Calculated properties

Mg₆IrAg₂ (space group P3̄m1), on the lattice of Mg6IrRh2
functional: HSE06
electronic density of states near the Fermi level (within about 0.2 eV): 0.301 states/eV per atom

MgLa₂SiS₆ (space group R3̄)
functional: PBEsol
stiffness matrix element C33: 107.0 GPa
stiffness matrix element C44: 11.39 GPa
ν_VRH: 0.380
polycrystalline longitudinal sound velocity: 4.732 km s⁻¹
transverse sound velocity v_t of the polycrystalline aggregate: 2.083 km s⁻¹
elastic Debye temperature θ_D: 257.0 K

SiC (space group P3m1)
functional: HSE06
calculated E_gap: 1.07 eV
measured: SiC (2H, P63mc): band gap 3.3 eV (indirect)

altaite (lead(II) telluride), +2.4% uniaxial strain along [111]
functional: r2SCAN
a: 6.554 Å
density: 7.906 g cm⁻³
mean nearest-neighbor separation: 3.277 Å
shortest Pb–neighbor distance in the first coordination shell: 3.277 Å
longest Pb–X distance (X = first-shell neighbor): 3.277 Å
average Poisson strain: -0.786 %
measured: unstrained PbTe (altaite, Fm-3m): density 8.164 g/cm³ (293 K); unstrained PbTe (rocksalt, Fm-3m): a = 6.468 Å (300 K)

Mn₄FeCo₃ (space group Immm), (112) facet
functional: r2SCAN
specific surface energy: 2.51 J/m2

Ge₂SbTe₄ (space group C2/m)
functional: r2SCAN+rVV10
average interband dielectric loss factor ε″ over the 800–2500 nm band: 18

ordered Hf₀.₅Zr₀.₅V₃Ge₂ (space group Amm2), +1.2% biaxial strain in the (001) plane
functional: r2SCAN
cell volume per atom: 15.6 A^3/atom

Hf₂SnSb₃ (space group P4̄m2)
functional: r2SCAN
unscreened Drude plasma energy: 3.66 eV
lowest bare plasma energy over all polarisations: 2.25 eV
lowest volume plasmon energy E_p: 16.73 eV
fraction of incident sunlight absorbed by an opaque specimen: 48 %
luminous transmittance of a 10 nm thick film: 18 %
spectral width of the hyperbolic regime: 0.00 eV

C13H15N3O2S (space group P-1)
functional: r2SCAN+rVV10
cell volume per atom: 9.3 A^3/atom

MgSn(CO₃)₂ (space group R3̄)
functional: r2SCAN
shortest C–O bond length: 1.29 Å
shortest Mg–O bond length: 2.07 Å
shortest Sn–O bond length: 2.54 Å

MnH₂ (manganese dihydride) (space group I4/mmm), at 5 GPa
functional: PBEsol
remark: not the ground state
magnetic moment per atom: 0.00 Bohr magnetons per atom

YPd₂Al (space group P6₃/mmc), +2% biaxial strain in the (0001) plane, other dimensions held
functional: WC
calculated E_gap: 0.00 eV

Zr₆ZnN (space group P1̄)
functional: r2SCAN
Im ε_inter at ħω = 0.5 eV: 61
Im ε_inter at ħω = 0.75 eV: 52
Im ε_inter at ħω = 1 eV: 38
Im ε_inter at ħω = 1.25 eV: 32
Im ε_inter at ħω = 1.5 eV: 27
Im ε_inter at ħω = 2 eV: 23

ScHfNi2 (space group Amm2)
functional: r2SCAN
N(E_F): 0.57 per eV per atom

La2MgIr3Al4 (space group P-4m2)
functional: r2SCAN
remark: elastically unstable
stiffness coefficient c11: 110 GPa
stiffness coefficient c12: 118 GPa
stiffness coefficient c13: 102 GPa
stiffness coefficient c33: 145 GPa
stiffness coefficient c44: 44.1 GPa
stiffness coefficient c66: 17.9 GPa

ordered Cs₁.₅K₀.₅WS₄ (space group P3̄m1)
functional: HSE06
calculated smallest direct gap: 3.04 eV
calculated E_gap with SO coupling: 3.01 eV
calculated minimum direct band gap with spin-orbit coupling: 3.02 eV